{"formula": "AlMg3", "sg": "Fm-3m, No. 225", "xc": "MACE-MPA-0 (machine-learned potential)", "volume of the conventional unit cell [Å³]": 336.1, "number of atoms in the cell": 16}
{"formula": "O6Pb2TiZr", "sg": "P4mm, No. 99", "xc": "GGA-PBEsol", "volume of the conventional unit cell (10 atoms) [Å³]": 134.2}
{"formula": "Al3Ga2In3N8", "sg": "Cm, No. 8", "xc": "GGA-PBEsol", "volume of the conventional unit cell [Å³]": 399.4, "number of formula units Z": 2}
{"formula": "Nb10SnPb", "sg": "C2/m", "xc": "r²SCAN", "volume of the conventional unit cell [Å³]": 448.5, "number of formula units Z": 2}